Computed values

Formula	Space group	Method	CIELAB lightness	Colour parameter a*	Yellowness (b*)	C* (CIELAB color)
Sn₂GaAgBa	I4̄m2	r2SCAN	80	-1	0.00	1
La3PtAg2	Cmmm	r2SCAN	77	-8	6	11
Zn₄CuPt₅	P4/mmm	r2SCAN	80	1	3	3
PtRh₃Ge₂	Pmc2₁	r2SCAN	79	1	3	3
InAuPdMg	F4̄3m	r2SCAN	72	15	-10	18
NiAgSb4	P21/c	r2SCAN	86	-1	2	2
GaV₄Ti	Cmmm	r2SCAN	77	2	-4	4
Au₅Pd₂Y	Pbam	r2SCAN	78	1	5	5
PtPr	Pnma	r2SCAN	73	-2	-5	5
PtIrGe₄	I4₁/amd	r2SCAN	77	5	4	7
ZrLa₃As₄	Cmmm	r²SCAN+rVV10	68	-2	2	3
Ca6Ni2Cu	Immm	r2SCAN	81	2	3	3